Simulation summary

With r²SCAN, we obtain for Ca3Ir2Ge4 (space group C2/m) an Ir 5d orbital occupancy per atom of 8.2, a band center ε_5d − EF of occupied Ir states of -3.05 eV, a Ge 4s orbital occupancy per atom of 1.6, a band center ε_4s − EF of occupied Ge states of -8.86 eV, a Ge 4p orbital occupancy per atom of 3.2 and a band center ε_4p − EF of occupied Ge states of -3.14 eV. Calculations on Ti5WMn4 (space group P4/mmm) with r²SCAN yield a DOS at the Fermi level (SOC included) of 1.16 per eV per atom and a cohesive energy including spin-orbit coupling of 4.44 eV per atom. Calculations on Sc4PTe2S (space group P2/m) with r²SCAN yield an optical dielectric constant (real part, 633 nm) of 2.5 and an optical dielectric constant (imaginary part, 633 nm) of 12. Calculations on Ca3Fe2O5Br2 (space group I4/mmm) with r2SCAN+U+rVV10 yield a Fe 3d orbital occupancy per atom of 5.7, a Fe 3d-band center vs. VBM (occupied states) of -5.48 eV, an O 2p orbital occupancy per atom of 5.3, an O 2p-band center vs. VBM (occupied states) of -2.81 eV, a Br 4p orbital occupancy per atom of 5.7 and a Br 4p-band center vs. VBM (occupied states) of -2.24 eV.